With DFT (r2SCAN), we obtain for Ga2Ni3Zn in P4/mmm, tetragonal a Re(ε) at 633 nm of -3.3 and an imaginary permittivity ε″ at 633 nm of 9.6. With DFT (r2SCAN), we obtain for CaPd2Zn in R-3m, rhombohedral a Re(ε) at 633 nm of -2.4 and an imaginary permittivity ε″ at 633 nm of 7.3. Calculations on Au4Cu5Ta in P4/mmm, tetragonal with DFT (r2SCAN) yield a Re(ε) at 633 nm of -6.7 and an imaginary permittivity ε″ at 633 nm of 17. Calculations on Fe5Ni in Cmmm, orthorhombic with DFT (r2SCAN) yield a Re(ε) at 633 nm of -4.2 and an imaginary permittivity ε″ at 633 nm of 18. With DFT (r2SCAN), we obtain for CrRhZnGa in F-43m a Re(ε) at 633 nm of 4.4 and an imaginary permittivity ε″ at 633 nm of 15. With DFT (r2SCAN), we obtain for La2Rh3AuSb4 in P-4m2 a Re(ε) at 633 nm of 3.6 and an imaginary permittivity ε″ at 633 nm of 13. Calculations on LaNi2Sb2 in P4/nmm with DFT (r2SCAN) yield a Re(ε) at 633 nm of 1.2 and an imaginary permittivity ε″ at 633 nm of 17. Calculations on GaMg5 in P-6m2, hexagonal with DFT (r2SCAN) yield a Re(ε) at 633 nm of -33 and an imaginary permittivity ε″ at 633 nm of 14. With DFT (r2SCAN), we obtain for Ru2Sb2Y in I4/mmm, tetragonal a Re(ε) at 633 nm of 4.9 and an imaginary permittivity ε″ at 633 nm of 17. Calculations on Au3Sb in Pmmn with DFT (r2SCAN) yield a Re(ε) at 633 nm of -19 and an imaginary permittivity ε″ at 633 nm of 20. With DFT (r2SCAN), we obtain for Cu2Ga2LaSc in P-3m1, trigonal a Re(ε) at 633 nm of -0.32 and an imaginary permittivity ε″ at 633 nm of 17. Calculations on Mg3P2Rh5 in P4/mbm, tetragonal with DFT (r2SCAN) yield a Re(ε) at 633 nm of -3.5 and an imaginary permittivity ε″ at 633 nm of 15. With DFT (r2SCAN), we obtain for In2NbTi in P4/mmm, tetragonal a Re(ε) at 633 nm of 1.1 and an imaginary permittivity ε″ at 633 nm of 17. With DFT (r2SCAN), we obtain for In12SbSn3 in P4/mmm, tetragonal a Re(ε) at 633 nm of -37 and an imaginary permittivity ε″ at 633 nm of 25. With DFT (r2SCAN), we obtain for B4NbTi in P6/mmm, hexagonal a Re(ε) at 633 nm of -5.6 and an imaginary permittivity ε″ at 633 nm of 16. Calculations on Ag3Ga2Zn8 in R-3m, rhombohedral with DFT (r2SCAN) yield a Re(ε) at 633 nm of -23 and an imaginary permittivity ε″ at 633 nm of 28. Calculations on Ca3Ag9Ga2 in Immm with DFT (r2SCAN) yield a Re(ε) at 633 nm of -17 and an imaginary permittivity ε″ at 633 nm of 11. With DFT (r2SCAN), we obtain for Sc5Zr3 in Cmmm, orthorhombic a Re(ε) at 633 nm of -3.9 and an imaginary permittivity ε″ at 633 nm of 16. With DFT (r2SCAN), we obtain for hcp Pb a Re(ε) at 633 nm of -13 and an imaginary permittivity ε″ at 633 nm of 26. With r2SCAN+rVV10, we obtain for Ba2Ga in I4/mmm, tetragonal a Re(ε) at 633 nm of -3.9 and an imaginary permittivity ε″ at 633 nm of 11. With DFT (r2SCAN), we obtain for LaTiTaGe2 in I-4m2 a Re(ε) at 633 nm of 4.7 and an imaginary permittivity ε″ at 633 nm of 19. Calculations on Ba2GaIrN in P4/mmm, tetragonal with r2SCAN+rVV10 yield a Re(ε) at 633 nm of -7.4 and an imaginary permittivity ε″ at 633 nm of 6.4. With DFT (r2SCAN), we obtain for AlCu2Ni in Pmmn, orthorhombic a Re(ε) at 633 nm of -9.8 and an imaginary permittivity ε″ at 633 nm of 14. Calculations on Au2Pd3Sb2 in C2/m, monoclinic with DFT (r2SCAN) yield a Re(ε) at 633 nm of -4.6 and an imaginary permittivity ε″ at 633 nm of 18.